DFT results

compound & symmetry & method & result \\
\hline
Ti11Ni4 & P42/mnm & DFT-r2SCAN & Ti 3d orbital occupancy per atom 3.0; titanium 3d band centre (filled states only, Fermi level at zero) -1.39 eV; Ni 3d orbital occupancy per atom 8.8; nickel 3d band centre (filled states only, Fermi level at zero) -2.36 eV \\
Tl3La3NpS8 & R-3m & r²SCAN+rVV10 & Tl 6s orbital occupancy per atom 1.9; centre of gravity of the occupied Tl 6s states with respect to the top of the valence band -3.95 eV; Tl 6p orbital occupancy per atom 0.9; La 5d orbital occupancy per atom 1.7; La 4f orbital occupancy per atom 0.2; centre of gravity of the occupied La 4f states with respect to the top of the valence band -1.45 eV \\
B2Ba2NiO6 & R-3m & r²SCAN+U & O 2p orbital occupancy per atom 5.1; centre of gravity of the occupied O 2p states with respect to the top of the valence band -2.52 eV \\
ordered Cs0.5Rb0.5CaP & P4mm & r²SCAN+rVV10 & Cs 5p orbital occupancy per atom 6.0; centre of gravity of the occupied Cs 5p states with respect to the top of the valence band -9.17 eV; Rb 4p orbital occupancy per atom 6.0; centre of gravity of the occupied Rb 4p states with respect to the top of the valence band -11.94 eV; P 3p orbital occupancy per atom 4.9; centre of gravity of the occupied P 3p states with respect to the top of the valence band -0.62 eV \\
C12H8FN2O2V & P-1 & r²SCAN+rVV10 & N 2p orbital occupancy per atom 3.6; centre of gravity of the occupied N 2p states with respect to the top of the valence band -4.55 eV; H 1s orbital occupancy per atom 0.7; centre of gravity of the occupied H 1s states with respect to the top of the valence band -5.80 eV; V 3d orbital occupancy per atom 2.9; centre of gravity of the occupied V 3d states with respect to the top of the valence band -3.03 eV \\
CaO6RuTi & P-3 & DFT-r2SCAN & Ti 3d orbital occupancy per atom 1.9; titanium 3d band centre (filled states only, Fermi level at zero) -3.66 eV; Ru 4d orbital occupancy per atom 5.4; ruthenium 4d band centre (filled states only, Fermi level at zero) -4.94 eV; O 2p orbital occupancy per atom 4.9; oxygen 2p band centre (filled states only, Fermi level at zero) -2.96 eV \\
CaH8Mg2Ru & P-3m1 & DFT-r2SCAN & Ru 4d orbital occupancy per atom 7.9; centre of gravity of the occupied Ru 4d states with respect to the top of the valence band -1.77 eV; H 1s orbital occupancy per atom 1.4; centre of gravity of the occupied H 1s states with respect to the top of the valence band -3.00 eV \\
Cs2S6Y2Zr & C2/m & r²SCAN+rVV10 & Cs 5p orbital occupancy per atom 6.0; centre of gravity of the occupied Cs 5p states with respect to the top of the valence band -7.84 eV; Y 4d orbital occupancy per atom 1.8; Zr 4d orbital occupancy per atom 2.5; S 3p orbital occupancy per atom 4.9; centre of gravity of the occupied S 3p states with respect to the top of the valence band -1.61 eV \\
Ga2PtSc4Zn & R-3m & DFT-r2SCAN & Sc 3d orbital occupancy per atom 1.9; scandium 3d band centre (filled states only, Fermi level at zero) -2.21 eV; Pt 5d orbital occupancy per atom 9.0; platinum 5d band centre (filled states only, Fermi level at zero) -3.87 eV; Zn 3d orbital occupancy per atom 9.9; zinc 3d band centre (filled states only, Fermi level at zero) -7.52 eV \\
AgGa2Rh2 & P4/mbm & DFT-r2SCAN & Rh 4d orbital occupancy per atom 8.5; rhodium 4d band centre (filled states only, Fermi level at zero) -2.36 eV; Ag 4d orbital occupancy per atom 9.8; silver 4d band centre (filled states only, Fermi level at zero) -4.72 eV; Ga 4s orbital occupancy per atom 1.1; gallium 4s band centre (filled states only, Fermi level at zero) -7.32 eV \\
Ca2PtRh3Sb4 & P-4m2 & DFT-r2SCAN & Sb 5p orbital occupancy per atom 3.6; antimony 5p band centre (filled states only, Fermi level at zero) -3.91 eV \\
CoInCr4Se8 & F-43m & DFT-r2SCAN & Co 3d orbital occupancy per atom 7.5; cobalt 3d band centre (filled states only, Fermi level at zero) -3.00 eV; In 5s orbital occupancy per atom 1.0; indium 5s band centre (filled states only, Fermi level at zero) -7.43 eV; In 5p orbital occupancy per atom 1.6; Cr 3d orbital occupancy per atom 4.7 \\
Bi7Zr10 & P-31m & DFT-r2SCAN & Zr 4d orbital occupancy per atom 3.2; zirconium 4d band centre (filled states only, Fermi level at zero) -2.07 eV; Bi 6s orbital occupancy per atom 1.6; bismuth 6s band centre (filled states only, Fermi level at zero) -11.99 eV; Bi 6p orbital occupancy per atom 3.5; bismuth 6p band centre (filled states only, Fermi level at zero) -3.79 eV \\
Nb4TaV & P-3m1 & DFT-r2SCAN & Ta 5d orbital occupancy per atom 3.9; tantalum 5d band centre (filled states only, Fermi level at zero) -1.78 eV; Nb 4d orbital occupancy per atom 4.3; niobium 4d band centre (filled states only, Fermi level at zero) -1.75 eV; V 3d orbital occupancy per atom 3.7; vanadium 3d band centre (filled states only, Fermi level at zero) -1.48 eV \\
C2Ga2MoV3 & P3m1 & DFT-r2SCAN & Ga 4p orbital occupancy per atom 2.2; gallium 4p band centre (filled states only, Fermi level at zero) -3.55 eV; C 2p orbital occupancy per atom 3.2; carbon 2p band centre (filled states only, Fermi level at zero) -4.94 eV \\
MoRu5V6 & Cmmm & DFT-r2SCAN & V 3d orbital occupancy per atom 3.8; vanadium 3d band centre (filled states only, Fermi level at zero) -2.65 eV; Mo 4d orbital occupancy per atom 5.4; molybdenum 4d band centre (filled states only, Fermi level at zero) -2.82 eV; Ru 4d orbital occupancy per atom 7.3; ruthenium 4d band centre (filled states only, Fermi level at zero) -3.52 eV \\
CdO6RuSr2 & C2/m & DFT-r2SCAN & Cd 4d orbital occupancy per atom 9.9; cadmium 4d band centre (filled states only, Fermi level at zero) -7.04 eV; Ru 4d orbital occupancy per atom 5.4; ruthenium 4d band centre (filled states only, Fermi level at zero) -4.76 eV; O 2p orbital occupancy per atom 5.1; oxygen 2p band centre (filled states only, Fermi level at zero) -2.59 eV \\
GaHfMg & P6_3/mmc & DFT-r2SCAN & Hf 5d orbital occupancy per atom 3.3; hafnium 5d band centre (filled states only, Fermi level at zero) -2.04 eV; Ga 4s orbital occupancy per atom 1.3; gallium 4s band centre (filled states only, Fermi level at zero) -7.02 eV; Ga 4p orbital occupancy per atom 3.0; gallium 4p band centre (filled states only, Fermi level at zero) -2.71 eV \\
C12H7N2O7Pr & Cc & r²SCAN+rVV10 & Pr 5d orbital occupancy per atom 1.2; centre of gravity of the occupied Pr 5d states with respect to the top of the valence band -4.04 eV; C 2p orbital occupancy per atom 2.4; centre of gravity of the occupied C 2p states with respect to the top of the valence band -5.44 eV; O 2p orbital occupancy per atom 4.7; centre of gravity of the occupied O 2p states with respect to the top of the valence band -3.88 eV \\
LaZn2AlGe & P4/nmm & DFT-r2SCAN & La 5d orbital occupancy per atom 2.4; lanthanum 5d band centre (filled states only, Fermi level at zero) -2.85 eV; La 4f orbital occupancy per atom 0.2; lanthanum 4f band centre (filled states only, Fermi level at zero) -1.91 eV; Zn 3d orbital occupancy per atom 9.9; zinc 3d band centre (filled states only, Fermi level at zero) -8.12 eV \\
O3Rb3SeV & P2_1/m & DFT-r2SCAN & Rb 4p orbital occupancy per atom 6.0; centre of gravity of the occupied Rb 4p states with respect to the top of the valence band -9.99 eV; V 3d orbital occupancy per atom 3.1; centre of gravity of the occupied V 3d states with respect to the top of the valence band -3.19 eV; O 2p orbital occupancy per atom 4.9; centre of gravity of the occupied O 2p states with respect to the top of the valence band -2.45 eV \\
C9H19AlN2 & Pmmn & r²SCAN+rVV10 & N 2p orbital occupancy per atom 3.6; centre of gravity of the occupied N 2p states with respect to the top of the valence band -4.91 eV; H 1s orbital occupancy per atom 0.6; centre of gravity of the occupied H 1s states with respect to the top of the valence band -5.32 eV; Al 3p orbital occupancy per atom 0.9; centre of gravity of the occupied Al 3p states with respect to the top of the valence band -3.06 eV \\
O8PdSn2Sr2 & C2/m & DFT-r2SCAN & Pd 4d orbital occupancy per atom 7.8; centre of gravity of the occupied Pd 4d states with respect to the top of the valence band -3.22 eV; Sn 5s orbital occupancy per atom 0.7; centre of gravity of the occupied Sn 5s states with respect to the top of the valence band -5.99 eV; Sn 5p orbital occupancy per atom 0.9; centre of gravity of the occupied Sn 5p states with respect to the top of the valence band -3.50 eV \\
GaLiO6Si2 & P2_1/c & DFT-r2SCAN & Ga 4s orbital occupancy per atom 0.5; centre of gravity of the occupied Ga 4s states with respect to the top of the valence band -6.11 eV; Ga 4p orbital occupancy per atom 0.8; centre of gravity of the occupied Ga 4p states with respect to the top of the valence band -3.95 eV; Si 3p orbital occupancy per atom 0.9; centre of gravity of the occupied Si 3p states with respect to the top of the valence band -4.35 eV \\